Computed values

## Mo₂VWS₈ [P-6m2]
rVV10 results
lowest optical phonon at the zone centre (negative if imaginary): 19.37 cm⁻¹

## InTi₅ [P-62m], +1% biaxial strain in the (0001) plane
r²SCAN results
lowest optical phonon at the zone centre (negative if imaginary): 122.1 cm⁻¹

## Hg4ZnSe2Te3 [Imm2]
PET-OMat-S (machine-learned potential) results
lowest optical phonon at the zone centre (negative if imaginary): 17.55 cm⁻¹

## SnCd₂Cs₂Te₄ [C2/m], -3% uniaxial strain along [100]
r²SCAN results
lowest optical phonon at the zone centre (negative if imaginary): 21.43 cm⁻¹
mean electronic relative permittivity: 7.130
long-wavelength refractive index (mean over directions): 2.670

## TlNbO3 [R3m]
GGA-PBEsol results
lowest optical phonon at the zone centre (negative if imaginary): 104.8 cm⁻¹
mean electronic relative permittivity: 6.990
long-wavelength refractive index (mean over directions): 2.644

## AlNaSe₂ [I-42d]
GGA-PBEsol results
lowest optical phonon at the zone centre (negative if imaginary): 55.01 cm⁻¹
mean electronic relative permittivity: 4.869
long-wavelength refractive index (mean over directions): 2.207
birefringence (extraordinary less ordinary index): -0.005

## ordered Sn₀.₅Si₀.₅O₂ [Cmmm]
r²SCAN results
lowest optical phonon at the zone centre (negative if imaginary): 149.3 cm⁻¹
mean lattice thermal conductivity at 300 K: 30.04 W/(m K)
mean lattice thermal conductivity at 300 K with a single isotope of each element: 31.25 W/(m K)

## VNbO₅ [Pnma]
GGA-PBEsol results
lowest optical phonon at the zone centre (negative if imaginary): 11.45 cm⁻¹

## CuPtZr₄ [I422]
GGA-PBEsol results
lowest optical phonon at the zone centre (negative if imaginary): 105.1 cm⁻¹
resistivity from phonons at 300 K (in the basal plane): 72.90 μΩ cm
resistivity from phonons at 300 K (along c): 49.05 μΩ cm
electron-phonon coupling constant λ: 0.559
electrons' mean free path at 300 K: 2.425 nm

## ordered Sn₀.₂₅Si₀.₇₅ [Imm2], -1.6% uniaxial strain along [001]
GFN1-xTB (tight binding) results
lowest optical phonon at the zone centre (negative if imaginary): 34.86 cm⁻¹

## Ti₂BiLiO₆ [Pmm2]
SevenNet-l3i5 (machine-learned potential) results
lowest optical phonon at the zone centre (negative if imaginary): 50.57 cm⁻¹

## Sc2Se2Te [Immm]
PET-OMAD-S (machine-learned potential) results
lowest optical phonon at the zone centre (negative if imaginary): 45.07 cm⁻¹

## Sn5Se5S [Cm]
PET-OMAD-S (machine-learned potential) results
lowest optical phonon at the zone centre (negative if imaginary): 52.40 cm⁻¹

## CdRbCl₃ [P6₃/mmc], +0.75% biaxial strain in the (10-10) plane
HSE results
lowest optical phonon at the zone centre (negative if imaginary): -27.67 cm⁻¹

## cubic TaKO₃, started as Pm-3m
r²SCAN results
lowest optical phonon at the zone centre (negative if imaginary): -26.55 cm⁻¹

## ordered AlAs₀.₅Sb₀.₅ [P3m1]
GGA-PBEsol results
lowest optical phonon at the zone centre (negative if imaginary): 51.80 cm⁻¹
mean lattice thermal conductivity at 300 K: 28.57 W/(m K)
lattice thermal conductivity across the c axis at 300 K: 32.01 W/(m K)
lattice thermal conductivity along the c axis at 300 K: 21.70 W/(m K)
mean lattice thermal conductivity at 300 K with a single isotope of each element: 28.95 W/(m K)

## Ca₂SiO₄ [Pbam]
SevenNet-0 (machine-learned potential) results
lowest optical phonon at the zone centre (negative if imaginary): -195.3 cm⁻¹

## ordered In₀.₂Al₀.₈Sb [I-4]
r²SCAN results
lowest optical phonon at the zone centre (negative if imaginary): 69.16 cm⁻¹
mean lattice thermal conductivity at 300 K: 20.62 W/(m K)
lattice thermal conductivity across the c axis at 300 K: 20.96 W/(m K)
lattice thermal conductivity along the c axis at 300 K: 19.95 W/(m K)
mean lattice thermal conductivity at 300 K with a single isotope of each element: 20.92 W/(m K)

## La2Ir2Ni [Immm], +4.5% biaxial strain in the (001) plane, other dimensions held
PET-OMat-S (machine-learned potential) results
lowest optical phonon at the zone centre (negative if imaginary): 53.20 cm⁻¹

## NiPtGe₂Si₂ [R-3m]
GGA-PBEsol results
lowest optical phonon at the zone centre (negative if imaginary): 57.97 cm⁻¹

## ZnCd₂S₂Se [P3m1], at 4.5 GPa
GGA-PBEsol results
lowest optical phonon at the zone centre (negative if imaginary): 27.01 cm⁻¹

## Al₂Hf₃B₄ [R32], +1.6% uniaxial strain along [1-100]
r²SCAN results
lowest optical phonon at the zone centre (negative if imaginary): 112.7 cm⁻¹

## AlCuPdIr [F-43m], +1% uniaxial strain along [110]
r²SCAN results
lowest optical phonon at the zone centre (negative if imaginary): 152.3 cm⁻¹

## PbZnAg₂Te₄ [I-42m], at 3 GPa
MACE-MPA-0 (machine-learned potential) results
lowest optical phonon at the zone centre (negative if imaginary): 16.03 cm⁻¹

## Al₂YGe₂ [P-3m1]
r²SCAN results
lowest optical phonon at the zone centre (negative if imaginary): 112.5 cm⁻¹

## TiLuNO₂ [I2₁2₁2₁]
MACE-MPA-0 (machine-learned potential) results
lowest optical phonon at the zone centre (negative if imaginary): -94.22 cm⁻¹

## Ba4CdTe5 [I4/mmm], on the lattice of Ba4SrTe5
HSE results
lowest optical phonon at the zone centre (negative if imaginary): -88.62 cm⁻¹

## chalcopyrite CdGeP₂, +1% biaxial strain in the (001) plane, other dimensions held
r²SCAN results
lowest optical phonon at the zone centre (negative if imaginary): 65.92 cm⁻¹

## ordered KSnP₀.₅Sb₀.₅ [P3m1]
HSE results
lowest optical phonon at the zone centre (negative if imaginary): 35.37 cm⁻¹

## zincite (ZnO)
GGA-PBEsol results
lowest optical phonon at the zone centre (negative if imaginary): 88.53 cm⁻¹
mean lattice thermal conductivity at 300 K: 46.84 W/(m K)
lattice thermal conductivity across the c axis at 300 K: 45.04 W/(m K)
lattice thermal conductivity along the c axis at 300 K: 50.43 W/(m K)
mean lattice thermal conductivity at 300 K with a single isotope of each element: 51.83 W/(m K)
experiment: thermal conductivity 0.6 W/(cm K), thermal conductivity 60 W/(m K) (wurtzite, in the basal plane), thermal conductivity 54 W/(m K) (single crystal, along c, 300 K)

## CuSr [R-3m], -3% uniaxial strain along [0001], other dimensions held
HSE results
lowest optical phonon at the zone centre (negative if imaginary): 71.60 cm⁻¹

## PtSSe [C2/m], +2.4% biaxial strain in the (100) plane, other dimensions held
rVV10 results
lowest optical phonon at the zone centre (negative if imaginary): 90.73 cm⁻¹